| crystal | space group | functional | remark | bulk over shear modulus | longitudinal sound speed [km/s] | transverse sound speed [km/s] | mean sound speed [km/s] | Debye temperature [K] | minimum lattice thermal conductivity [W/(m K)] |
|---|---|---|---|---|---|---|---|---|---|
| AcHIBr | R3m | r²SCAN+rVV10 | - | 1.62 | 2.61 | 1.52 | 1.68 | 161 | 0.32 |
| PtCuGa | P3m1 | DFT (r2SCAN) | metallic, and in good metals electrons carry most of the heat | 3.50 | 3.80 | 1.73 | 1.95 | 242 | 0.70 |
| NiCoSnF6 | P312 | r²SCAN+U | - | 3.33 | 4.89 | 2.26 | 2.55 | 315 | 0.90 |
| Bi2CoPdO6 | P21/c | r²SCAN+U | - | 1.99 | 4.38 | 2.41 | 2.68 | 346 | 0.96 |
| TaRu2Zn | P4/mmm | DFT (r2SCAN) | metallic, and in good metals electrons carry most of the heat | 2.28 | 5.45 | 2.87 | 3.21 | 392 | 1.0 |
| CaGa2SnO6 | R3 | DFT (r2SCAN) | - | 2.33 | 6.65 | 3.48 | 3.89 | 518 | 1.5 |
| PSe | P21/c | r²SCAN+rVV10 | - | 1.84 | 2.64 | 1.48 | 1.65 | 165 | 0.35 |
| Zr2Al3C4 | P63/mmc | DFT (r2SCAN) | metallic, and in good metals electrons carry most of the heat | 1.24 | 9.34 | 5.82 | 6.42 | 835 | 2.2 |
| MnTi2SbO8 | Cmmm | r²SCAN+U | - | 2.23 | 7.97 | 4.23 | 4.72 | 635 | 1.9 |
| Sn4SbTeSe2 | P2/m | r²SCAN+rVV10 | metallic, and in good metals electrons carry most of the heat | 2.27 | 3.64 | 1.92 | 2.15 | 210 | 0.45 |
| Zr2TiPt | P4/mmm | DFT (r2SCAN) | metallic, and in good metals electrons carry most of the heat | 3.22 | 4.49 | 2.11 | 2.37 | 263 | 0.67 |
| Hf3NbRu4 | Pmmm | DFT (r2SCAN) | metallic, and in good metals electrons carry most of the heat | 2.29 | 5.16 | 2.71 | 3.03 | 354 | 0.91 |